DFT results

crystal & space group & functional & minimum optical phonon frequency ω$_{min}$ at the Γ point (imaginary modes negative) [cm-1] \\
\hline
KVCl$_6$ & R$\bar{3}$ & r2SCAN meta-GGA & 46.13 \\